Q: What does r2SCAN with spin–orbit coupling give for orthorhombic Sr2CeS4 (Pbam)?
A: The spin-splitting energy ΔE (VB) is 0.00 meV, the coefficient α of the SOC-induced valence-band spin splitting is 0.00 eV Å, the conduction-band spin splitting Δc is 0.00 meV and the spin-splitting parameter α of the conduction band is 0.00 eV Å.

Task: estimate the r2SCAN+rVV10 shifted to the HSE06 gap result for NaTlGa2Te4 (I422).
Answer: ordinary index no at 589 nm (E ⊥ c) 3.83 and index of refraction along c at a wavelength of 589 nm 4.08

Task: estimate the SevenNet-l3i5 (machine-learned potential) result for tetragonal PtGaSi (P4/nmm).
Answer: enthalpy of formation -0.55 eV per atom

Q: What does r2SCAN+rVV10 give for a Lu(10-10)/GeS(100) junction?
A: The shortest nearest-neighbor distance across the interface is 2.49 Å and the potential step due to the interface dipole is -0.72 eV.

Q: What does r2SCAN+rVV10 give for amorphous silicon aluminum lanthanum oxide (Al/(Si+Al+La) = 0.35, La/(Si+Al+La) = 0.28) (remark: a learned potential made the glass)?
A: The Cahill minimum lattice thermal conductivity at 300 K is 0.98 W/(m K), the κ_min (Cahill-Pohl, high-T limit) is 1.1 W/(m K), the P-wave velocity VP is 5.47 km/s and the shear-wave velocity VS is 2.92 km/s.

Q: What does r2SCAN+rVV10 give for orthorhombic C6H4CoN4O2 (P212121)?
A: The net magnetization is 0.00 μB/atom.

Q: What does r2SCAN+rVV10 with dielectric-dependent hybrid r2SCAN band edges give for AgInS2(110) deposited on MgGeAs2(110) (remark: not checked against measurements)?
A: The VBM of AgInS2 relative to MgGeAs2 is -0.72 eV and the CBM of AgInS2 relative to MgGeAs2 is -0.65 eV.

Q: What does r2SCAN give for rhombohedral Y8C3NS4 (R-3m)?
A: The resistivity temperature coefficient α at 300 K is 0.43 % per K, the electrical resistivity at 77 K is 2.0 μΩ·cm, the lowest 8 nm nanowire resistivity among the three axes at 300 K is 67 μΩ·cm, the current-weighted electron mean free path at 300 K is 15 nm, the transport relaxation time τtr (Drude model, 300 K) is 21 fs and the electron thermal conductivity ke at 300 K (WF law) is 31 W/(m K).